First-principles data

Crystal; Symmetry; Case; measured; Theory; Remark; Result
TeSeF; #2; -; -; r2SCAN+rVV10; -; "average net Bader charge per Te atom 1.08 e; average net Bader charge per Se atom -0.33 e; average net Bader charge per F atom -0.74 e"
β-diniobium carbide; -; Sn_Nb, 1 in 18; -; MS-PBEl; doubtful: it includes the strain energy of another functional's geometry; ΔE_sub 3.07 eV
Y2CoPtO6; P21/c; -; -; r2SCAN+U; -; "Curie point 9.7 K; mean-field transition temperature TMF 12 K; Weiss temperature θW 12 K; spin-wave bandwidth 3.5 meV; spin-wave stiffness 11 meV Å²; exchange stiffness A 0.12 pJ/m"
RbNaSn2Cl6; #146; -; -; PET-MAD-S 1.6 (machine-learned potential); -; "Hill shear modulus 3.14 GPa; E_VRH 8.25 GPa; elastic stiffness c11 14.86 GPa; elastic stiffness c12 8.32 GPa; elastic stiffness c13 5.02 GPa; elastic stiffness c33 7.10 GPa"
K2NiPbN6O12; #202; V_N^0, 44-atom cell; -; PBEsol; -; "total spin magnetic moment of the cell 5 μB; largest local magnetic moment (spin contribution) 1.365 μB"
cubic HfO2(110) with a rhombohedral B(11-20) overlayer; -; -; -; r2SCAN+rVV10; -; "separation work 3.09 J/m^2; minimum atom–atom distance between film and substrate 1.43 Å; interface dipole Δ 1.02 eV"
Ni5AsSe2; #139; -; -; r2SCAN+rVV10; -; "exfoliation energy (E_exf) 31.9 meV/Å²; exfoliation energy E_exf 52 meV/atom; monolayer density of states at the Fermi level 0.79 per eV per atom; monolayer work function 4.71 eV; M_tot (monolayer) 0.85 μB per formula unit"
molybdenite (molybdenum disulphide); #194; nearest-neighbor O_S–O_S pair; -; HSE06; -; "Eb (p-type limit, EF = Ev, isolated defects minus complex) 0.23 eV; Eb (EF = Ev + Eg/2, isolated defects minus complex) 0.23 eV; Eb (n-type limit, EF = Ec, isolated defects minus complex) 0.23 eV; Eb (neutral pair from neutral constituents, isolated defects minus complex) 0.23 eV"
Ca2ScRh5Si2; #127; -; -; r2SCAN; -; "Sc quadrupolar coupling constant CQ (absolute value) 1.99 MHz; max. NQR freq. (Sc) 0.427 MHz; zz component of the Si electric-field-gradient tensor in its principal axis system 0.79 ×10²¹ V/m²; EFG asymmetry parameter η at the Si site 0.78"
B2AsP; #115; at 600 K; -; r2SCAN; -; "3rd-order/2nd-order force ratio in percent for thermal displacements with classical statistics 15; 100 × τ_4ph⁻¹/τ_total⁻¹ for heat-carrying modes 12; percent of lattice heat conduction due to interband phonon tunneling 0.00"
PbSO3; Pnma; -; -; r2SCAN; -; "hole effective mass along the c axis 4.0 m_0; hole effective mass along a 4.5 m_0; b-axis hole mass mh,b 6.2 m_0"
Mg4ZnO5; #12; -; -; r2SCAN; -; "b-axis hole mass mh,b 0.94 m_0; valence-band hole effective mass at an angle of 19° to the reciprocal axis a* 3.0 m_0; hole effective mass mh* at 19° from [001] 3.7 m_0"
CsMgZn3P3; #25; -; -; r2SCAN; -; "average net Bader charge per Cs atom 0.78 e; average net Bader charge per Mg atom 1.63 e; average net Bader charge per Zn atom 0.59 e; average net Bader charge per P atom -1.40 e"
Mg5SeS4(112) surface; #139; -; -; r2SCAN; -; γ_surf 0.52 J/m^2
Bi2In4S9; #165; -; -; r2SCAN; -; "mean vibrational wavenumber of the Bi sublattice 78 cm⁻¹; mean vibrational wavenumber of the In sublattice 109 cm⁻¹; mean vibrational wavenumber of the S sublattice 216 cm⁻¹"
In7Te; #225; -; -; HSE06; doubtful: the k-mesh, or the interpolation on it, may be too coarse; density of states N(E) averaged over approximately EF ± 0.2 eV 0.392 states/eV per atom
MgCoSi; P4/nmm; -; -; r2SCAN; -; "zz component of the Mg electric-field-gradient tensor in its principal axis system -1.06 ×10²¹ V/m²; EFG asymmetry parameter η at the Mg site 0.00; Mg quadrupolar coupling constant CQ (absolute value) 5.10 MHz; max. NQR freq. (Mg) 1.53 MHz; zz component of the Co electric-field-gradient tensor in its principal axis system -2.39 ×10²¹ V/m²; EFG asymmetry parameter η at the Co site 0.00"
YCuSe2; #10; Br_Se, site 2m at 0.25 0 0.67, in the growth that favours it most; -; r2SCAN with HSE06 band edges; further charges may be stable; "formation energy E_f of the defect with charge +1 for a Fermi level at the top of the valence band 0.13 eV; formation energy E_f of the defect with charge 0 for a Fermi level at the top of the valence band 1.71 eV"
double perovskite Ca2InSbO6; -; -; -; r2SCAN; -; "hull distance 0.0 meV/atom; atomisation energy per atom 5.06 eV per atom; theoretical density 5.49 g cm⁻³; DFT+SOC formation energy -2.435 eV per atom"
MgS (magnesium sulfide); #216; -; -; a model fitted to full electron-phonon transport (PBEsol, on bands fitted to HSE06's, with spin-orbit coupling); -; maximum p-type power factor (direction-averaged, from a model fitted to full matrix elements) 8.2 μW/(cm K²)
Mo3Ir; #223; -; -; r2SCAN; -; "elastic shear modulus 120 GPa; modulus of elasticity 317 GPa"
AlGeS2; #166; on the lattice of AlSnS2; -; OFR2; doubtful: the average over energy may be far from the value at the Fermi level itself, and can even change the other way; density of states N(E) averaged over approximately EF ± 0.2 eV 0.374 states/eV per atom
a-Ti-Bi-O (cation ratio Ti:Bi = 85:15); -; -; -; r2SCAN+rVV10; a learned potential made the glass; "mean Z*_Bi 4.77 e; mean Z*_O -2.72 e; mean Z*_Ti 5.35 e"
Rb2U3O8(TeO3)2; P-1; holes; -; HSE06+SOC; -; "Seebeck coefficient at 900 K and a carrier concentration of 1e+18 cm⁻³ 724 uV/K; Seebeck coefficient at 900 K and a carrier concentration of 1e+19 cm⁻³ 526 uV/K; Seebeck coefficient at 900 K and a carrier concentration of 1e+20 cm⁻³ 327 uV/K; Seebeck coefficient at 900 K and a carrier concentration of 1e+21 cm⁻³ 124 uV/K"
BeHg6Te7; R3m; -; -; PBEsol; -; wavenumber of the lowest-lying optical phonon at the Brillouin zone centre (negative if imaginary) 14.27 cm⁻¹
BaRhPF; P4/nmm; -; -; r2SCAN; -; "lightness in the CIE L*a*b* color space 65; colour parameter a* -8; b* (CIELAB color) 9; CIELAB chroma C* 12"
Gd3MgAlS7; #173; -; -; r2SCAN; -; energy offset ΔE to the next same-spin valence band 0.00 eV
SnS2 (tin disulfide); #14; -; SnS2 (P-3m1): formation enthalpy = -153.55 kJ/mol (298 K); r2SCAN+rVV10; -; E_form -0.39 eV per atom
Cs4In2S5; #2; -; -; r2SCAN+rVV10; -; B0 20 GPa
Sr2PtAuAl4; #38; -; -; r2SCAN; -; "platinum 5d occupation number per atom 9.1; DOS-weighted average of E − EF over occupied Pt 5d states -4.09 eV; gold 5d occupation number per atom 9.6; DOS-weighted average of E − EF over occupied Au 5d states -5.83 eV; aluminum 3p occupation number per atom 2.5; DOS-weighted average of E − EF over occupied Al 3p states -2.86 eV"
vacancy-ordered double perovskite rubidium hexabromoplatinate; -; -; -; PBEsol; -; wavenumber of the lowest-lying optical phonon at the Brillouin zone centre (negative if imaginary) 20.69 cm⁻¹
B20 cobalt monosilicide; -; -; -; rev-vdW-DF2; -; magnetization M 0.00 Bohr magnetons per atom